DFT results

[r2SCAN meta-GGA] tetragonal Be₅Li₂H₁₂ (space group P-4, #81): volume of the unit cell (Z = 1) = 160.5 Å³, volume per atom = 8.450 Å³
[r2SCAN meta-GGA] CeScO3Cl (space group C2/m): volume of the unit cell = 396.2 Å³, number of atoms in the cell = 24
[SOGGA] CsNaHgF6 (space group P312): volume of the unit cell (Z = 1) = 187.1 Å³
[r²SCAN+rVV10] monoclinic HfPb₅O₈ (space group P2/m, #10): volume of the unit cell = 500.1 Å³, number of formula units Z = 2, volume per atom = 17.86 Å³
[r2SCAN meta-GGA] orthorhombic Sn₂GeO₆ (space group Pbcn, #60): volume of the unit cell (36 atoms) = 393.1 Å³, volume per atom = 10.92 Å³
[r2SCAN meta-GGA] monoclinic SnGaCa₄ (space group C2/c, #15): volume of the unit cell = 795.4 Å³, number of formula units Z = 4, volume per atom = 33.14 Å³
[DFT (PBEsol)] tetragonal PdMnN₂ (space group I-42d, #122): volume of the unit cell (Z = 4) = 173.7 Å³
[vdW-DF] trigonal SnZrS₂Se₂ (space group P-3m1, #164): volume of the unit cell = 163.4 Å³, number of formula units Z = 1
[AFQMC] RbKCl2 (space group Fm-3m): volume of the unit cell = 444.5 Å³, number of formula units Z = 4
[r2SCAN meta-GGA] tetragonal Pd₅Mg₄Na (space group P4/mmm, #123): volume of the unit cell (Z = 1) = 162.5 Å³, volume per atom = 16.25 Å³
[rev-vdW-DF2] tetragonal RuBiO₃ (space group P4mm, #99): volume of the unit cell = 64.20 Å³, number of atoms in the cell = 5, volume per atom = 12.84 Å³
[r2SCAN meta-GGA] triclinic SrBaB₂O₅ (space group P-1, #2): volume of the unit cell = 270.5 Å³, number of formula units Z = 2
[r2SCAN meta-GGA] trigonal IrBaSiO₆ (space group P312, #149): volume of the unit cell = 124.6 Å³, number of formula units Z = 1
[r²SCAN+rVV10] BaGdAuSe3 (space group Cmcm): volume of the unit cell = 640.3 Å³, number of formula units Z = 4
[CHGNet 0.3.0 (machine-learned potential)] tetragonal CaRbCl₃ (space group I4/mcm, #140): volume of the unit cell (20 atoms) = 626.2 Å³
[DFT (PBE)] trigonal CrLiAsBr (space group P3m1, #156): volume of the unit cell (4 atoms) = 78.10 Å³
[r2SCAN meta-GGA] rhombohedral GaHf₄C₃ (space group R-3m, #166): volume of the unit cell (hexagonal axes, Z = 3) = 343.9 Å³, volume per atom = 14.33 Å³
[r2SCAN meta-GGA] cubic Tl₂KCsF₆ (space group Fm-3m, #225): volume of the unit cell = 818.8 Å³, number of formula units Z = 4
[CHGNet 0.3.0 (machine-learned potential)] rhombohedral Zr₂NiCoO₆ (space group R3, #146): volume of the unit cell (hexagonal axes) = 357.7 Å³, number of formula units Z = 3
[r2SCAN meta-GGA] Ta5Ge3 (space group P63/mcm): volume of the unit cell (Z = 2) = 265.6 Å³
[rVV10] rhombohedral TaZrTiSe₆ (space group R3, #146): volume of the unit cell (hexagonal axes, Z = 3) = 641.4 Å³
[r2SCAN meta-GGA] rhombohedral Ca₇B₂ (space group R-3, #148): volume of the unit cell (hexagonal axes, Z = 3) = 948.2 Å³, volume per atom = 35.12 Å³
[r2SCAN meta-GGA] orthorhombic CuV₉ (space group Cmmm, #65): volume of the unit cell = 261.2 Å³, number of formula units Z = 2
[r²SCAN0] trigonal Bi₂Ba₃TeO₉ (space group P-3c1, #165): volume of the unit cell = 486.6 Å³, number of atoms in the cell = 30, volume per atom = 16.22 Å³